Simulation summary

At the AM05 level, orthorhombic MnTbO3 (remark: in its own antiferromagnetic order; 4f moments left out) shows a magnetic moment per formula unit of 0.00 μB.
At the DFT-r2SCAN level, Hg4Sb4O5Br6 (P2_1/c, monoclinic) shows a magnetic moment per formula unit of 0.00 μB.
At the MVS level, Cu5O8 (F-43m, cubic) (remark: doubtful; another spin order may be lower) shows a magnetic moment per formula unit of 5.00 μB.
According to DFT-r2SCAN, V4Fe3Si (Fmm2) has a magnetic moment per formula unit of 0.5 μB.
At the r²SCAN+U+rVV10 level, VPb2Br6 (R-3, rhombohedral) shows a magnetic moment per formula unit of 0.00 μB.
At the DFT-HSE06 level, TaAcRa2O6 (Fm-3m, cubic) shows a magnetic moment per formula unit of 0.00 μB.
At the rMS-RPBEl level, DyMn2Ge2 (I4/mmm) (remark: other calculations of this phase find no net moment) shows a magnetic moment per formula unit of 9.09 μB.
According to DFT-r2SCAN, Zn(N3)2 (C2) has a magnetic moment per formula unit of 0.00 μB.
According to DFT-r2SCAN, PbSb2O6-type SrSb2O6 (P-31m) has a magnetic moment per formula unit of 0.00 μB.
According to DFT-r2SCAN, CoLa2PbO6 (P2_1/c, monoclinic) has a magnetic moment per formula unit of 0.00 μB.
At the DFT-r2SCAN level, Fe6NbTa (P4/mmm, tetragonal) (remark: another spin order may be lower) shows a magnetic moment per formula unit of 9.67 μB.
According to BEEF-vdW, Al2CuCo (P4/mmm, tetragonal) (remark: other calculations of this phase find no net moment) has a magnetic moment per formula unit of 0.54 μB.
According to DFT-r2SCAN, rammelsbergite (NiAs2) (Pnnm, orthorhombic) has a magnetic moment per formula unit of 0.00 μB.
According to optB86b-vdW+SOC, Cu3CaO4 (Cmmm, orthorhombic) has a magnetic moment per formula unit of 0.35 μB.
According to r²SCAN+rVV10, Bi25RhMg24Li2Na26 (P4, tetragonal) has a magnetic moment per formula unit of 0.00 μB.
At the DFT-r2SCAN level, Zn4Ni3CdO8 (P3m1, trigonal) (remark: another spin order may be lower) shows a magnetic moment per formula unit of 6.03 μB.